Simulation summary

Q: What does r2SCAN+rVV10 give for SnSeS (C2/m) (at 600 K)?
A: The grain-interior phonon thermal conductivity parallel to a at 100 nm grain size is 0.58 W/(m·K), the b-axis κph within one 100 nm crystallite is 4.0 W/(m·K) and the κL ∥ c (within one 100 nm grain) is 4.0 W/(m·K).

Task: estimate the r2SCAN+rVV10 result for CaFe2O4-type BaDy2S4 (at 600 K).
Answer: grain-interior phonon thermal conductivity parallel to a at 100 nm grain size 1.0 W/(m·K), b-axis κph within one 100 nm crystallite 2.1 W/(m·K) and κL ∥ c (within one 100 nm grain) 1.1 W/(m·K)

Q: What does DFT (r2SCAN) give for Er3NiGaS7 (P63) (at 600 K)?
A: The grain-interior phonon thermal conductivity parallel to a at 100 nm grain size is 0.68 W/(m·K), the b-axis κph within one 100 nm crystallite is 0.68 W/(m·K) and the κL ∥ c (within one 100 nm grain) is 1.0 W/(m·K).

Task: estimate the r2SCAN+U result for Li2Ni3AsO8 (R-3) (at 600 K).
Answer: grain-interior phonon thermal conductivity parallel to a at 100 nm grain size 6.1 W/(m·K), b-axis κph within one 100 nm crystallite 6.1 W/(m·K) and κL ∥ c (within one 100 nm grain) 8.0 W/(m·K)

Task: estimate the r2SCAN+rVV10 result for Rb3PS4 (Pnma) (at 300 K).
Answer: grain-interior phonon thermal conductivity parallel to a at 100 nm grain size 0.34 W/(m·K), b-axis κph within one 100 nm crystallite 0.46 W/(m·K) and κL ∥ c (within one 100 nm grain) 0.31 W/(m·K)

Q: What does r2SCAN+U give for NiTiTeO6 (P-31c) (at 300 K)?
A: The grain-interior phonon thermal conductivity parallel to a at 100 nm grain size is 5.3 W/(m·K), the b-axis κph within one 100 nm crystallite is 5.3 W/(m·K) and the κL ∥ c (within one 100 nm grain) is 4.4 W/(m·K).

Q: What does DFT (r2SCAN) give for GdMoO4F (P21/c) (at 600 K)?
A: The grain-interior phonon thermal conductivity parallel to a at 100 nm grain size is 1.1 W/(m·K), the b-axis κph within one 100 nm crystallite is 1.1 W/(m·K) and the κL ∥ c (within one 100 nm grain) is 1.3 W/(m·K).

Q: What does r2SCAN+rVV10 give for Bi2Sn2Te5 (P-3m1) (at 300 K)?
A: The grain-interior phonon thermal conductivity parallel to a at 100 nm grain size is 1.6 W/(m·K), the b-axis κph within one 100 nm crystallite is 1.6 W/(m·K) and the κL ∥ c (within one 100 nm grain) is 0.53 W/(m·K).

Task: estimate the DFT (r2SCAN) result for Na3AuS2 (R-3c) (at 300 K).
Answer: grain-interior phonon thermal conductivity parallel to a at 100 nm grain size 1.2 W/(m·K), b-axis κph within one 100 nm crystallite 1.2 W/(m·K) and κL ∥ c (within one 100 nm grain) 2.1 W/(m·K)

Task: estimate the r2SCAN+U result for MnO(SeO4) (C2/c) (at 300 K).
Answer: grain-interior phonon thermal conductivity parallel to a at 100 nm grain size 4.4 W/(m·K), b-axis κph within one 100 nm crystallite 4.8 W/(m·K) and κL ∥ c (within one 100 nm grain) 7.3 W/(m·K)

Task: estimate the r2SCAN+U+rVV10 result for CsNiBr3 (P63/mmc) (at 300 K).
Answer: grain-interior phonon thermal conductivity parallel to a at 100 nm grain size 0.49 W/(m·K), b-axis κph within one 100 nm crystallite 0.49 W/(m·K) and κL ∥ c (within one 100 nm grain) 2.0 W/(m·K)

Task: estimate the r2SCAN+rVV10 result for ZnBeTe2 (Cm) (at 600 K).
Answer: grain-interior phonon thermal conductivity parallel to a at 100 nm grain size 3.6 W/(m·K), b-axis κph within one 100 nm crystallite 4.8 W/(m·K) and κL ∥ c (within one 100 nm grain) 3.6 W/(m·K)

Q: What does r2SCAN+U give for MgMnInO4 (P4122) (at 300 K)?
A: The grain-interior phonon thermal conductivity parallel to a at 100 nm grain size is 5.5 W/(m·K), the b-axis κph within one 100 nm crystallite is 5.5 W/(m·K) and the κL ∥ c (within one 100 nm grain) is 4.4 W/(m·K).

Q: What does DFT (r2SCAN) give for MgGa2SiAs4 (I-42m) (at 300 K)?
A: The grain-interior phonon thermal conductivity parallel to a at 100 nm grain size is 8.3 W/(m·K), the b-axis κph within one 100 nm crystallite is 8.3 W/(m·K) and the κL ∥ c (within one 100 nm grain) is 7.2 W/(m·K).

Task: estimate the r2SCAN+rVV10 result for WMo3Se2S6 (P-6m2) (at 300 K).
Answer: grain-interior phonon thermal conductivity parallel to a at 100 nm grain size 36 W/(m·K), b-axis κph within one 100 nm crystallite 36 W/(m·K) and κL ∥ c (within one 100 nm grain) 0.43 W/(m·K)

Q: What does DFT (r2SCAN) give for Sr2YBiO6 (P21/c) (at 600 K)?
A: The grain-interior phonon thermal conductivity parallel to a at 100 nm grain size is 1.6 W/(m·K), the b-axis κph within one 100 nm crystallite is 1.6 W/(m·K) and the κL ∥ c (within one 100 nm grain) is 1.6 W/(m·K).

Task: estimate the r2SCAN+U result for CrWF6 (R-3) (at 300 K).
Answer: grain-interior phonon thermal conductivity parallel to a at 100 nm grain size 5.7 W/(m·K), b-axis κph within one 100 nm crystallite 5.7 W/(m·K) and κL ∥ c (within one 100 nm grain) 7.5 W/(m·K)

Task: estimate the DFT (r2SCAN) result for KCr5S8 (C2/m) (at 300 K).
Answer: grain-interior phonon thermal conductivity parallel to a at 100 nm grain size 1.8 W/(m·K), b-axis κph within one 100 nm crystallite 6.5 W/(m·K) and κL ∥ c (within one 100 nm grain) 1.4 W/(m·K)

Q: What does DFT (r2SCAN) give for rhombohedral NdAlO3 (at 600 K)?
A: The grain-interior phonon thermal conductivity parallel to a at 100 nm grain size is 3.6 W/(m·K), the b-axis κph within one 100 nm crystallite is 3.6 W/(m·K) and the κL ∥ c (within one 100 nm grain) is 4.9 W/(m·K).

Task: estimate the DFT (r2SCAN) result for NaCuO2 (C2/m) (at 300 K).
Answer: grain-interior phonon thermal conductivity parallel to a at 100 nm grain size 4.2 W/(m·K), b-axis κph within one 100 nm crystallite 31 W/(m·K) and κL ∥ c (within one 100 nm grain) 5.0 W/(m·K)

Task: estimate the r2SCAN+rVV10 result for In2CrTe4 (P-3m1) (at 300 K) (remark: metallic, and in good metals electrons carry most of the heat; the lattice part leaves out scattering by electrons, so may be too high).
Answer: grain-interior phonon thermal conductivity parallel to a at 100 nm grain size 3.1 W/(m·K), b-axis κph within one 100 nm crystallite 3.1 W/(m·K) and κL ∥ c (within one 100 nm grain) 0.51 W/(m·K)

Task: estimate the r2SCAN+U result for Ca2CrSbO6 (P21/c) (at 600 K).
Answer: grain-interior phonon thermal conductivity parallel to a at 100 nm grain size 3.2 W/(m·K), b-axis κph within one 100 nm crystallite 3.2 W/(m·K) and κL ∥ c (within one 100 nm grain) 3.3 W/(m·K)

Task: estimate the DFT (r2SCAN) result for Ba3WO6 (R-3) (at 300 K).
Answer: grain-interior phonon thermal conductivity parallel to a at 100 nm grain size 1.9 W/(m·K), b-axis κph within one 100 nm crystallite 1.9 W/(m·K) and κL ∥ c (within one 100 nm grain) 1.8 W/(m·K)

Q: What does r2SCAN+rVV10 give for Ba3Ca3As4P2 (P-62m) (at 300 K)?
A: The grain-interior phonon thermal conductivity parallel to a at 100 nm grain size is 1.1 W/(m·K), the b-axis κph within one 100 nm crystallite is 1.1 W/(m·K) and the κL ∥ c (within one 100 nm grain) is 1.0 W/(m·K).

Q: What does r2SCAN+rVV10 give for ScSbSe3 (R3m) (at 300 K)?
A: The grain-interior phonon thermal conductivity parallel to a at 100 nm grain size is 2.8 W/(m·K), the b-axis κph within one 100 nm crystallite is 2.8 W/(m·K) and the κL ∥ c (within one 100 nm grain) is 0.54 W/(m·K).

Q: What does r2SCAN+rVV10 give for Ba3PtSe2 (Immm) (at 300 K)?
A: The grain-interior phonon thermal conductivity parallel to a at 100 nm grain size is 2.5 W/(m·K), the b-axis κph within one 100 nm crystallite is 3.1 W/(m·K) and the κL ∥ c (within one 100 nm grain) is 2.2 W/(m·K).

Q: What does DFT (r2SCAN) give for K2ZrF6 (C2/c) (at 300 K)?
A: The grain-interior phonon thermal conductivity parallel to a at 100 nm grain size is 1.3 W/(m·K), the b-axis κph within one 100 nm crystallite is 0.82 W/(m·K) and the κL ∥ c (within one 100 nm grain) is 1.4 W/(m·K).

Q: What does DFT (r2SCAN) give for LaAgMo2O8 (I-4) (at 600 K)?
A: The grain-interior phonon thermal conductivity parallel to a at 100 nm grain size is 1.1 W/(m·K), the b-axis κph within one 100 nm crystallite is 1.1 W/(m·K) and the κL ∥ c (within one 100 nm grain) is 1.0 W/(m·K).

Task: estimate the r2SCAN+U result for CoSb2O6 (P-31m) (at 600 K).
Answer: grain-interior phonon thermal conductivity parallel to a at 100 nm grain size 4.6 W/(m·K), b-axis κph within one 100 nm crystallite 4.6 W/(m·K) and κL ∥ c (within one 100 nm grain) 3.5 W/(m·K)

Task: estimate the DFT (r2SCAN) result for NaInW2O8 (P2/c) (at 600 K).
Answer: grain-interior phonon thermal conductivity parallel to a at 100 nm grain size 1.1 W/(m·K), b-axis κph within one 100 nm crystallite 1.4 W/(m·K) and κL ∥ c (within one 100 nm grain) 2.6 W/(m·K)

Task: estimate the DFT (r2SCAN) result for BaAl(BO3)F2 (P-62c) (at 300 K).
Answer: grain-interior phonon thermal conductivity parallel to a at 100 nm grain size 2.7 W/(m·K), b-axis κph within one 100 nm crystallite 2.7 W/(m·K) and κL ∥ c (within one 100 nm grain) 2.1 W/(m·K)

Q: What does r2SCAN+U give for BaNi(SeO3)2 (C2/c) (at 300 K)?
A: The grain-interior phonon thermal conductivity parallel to a at 100 nm grain size is 0.89 W/(m·K), the b-axis κph within one 100 nm crystallite is 1.5 W/(m·K) and the κL ∥ c (within one 100 nm grain) is 1.3 W/(m·K).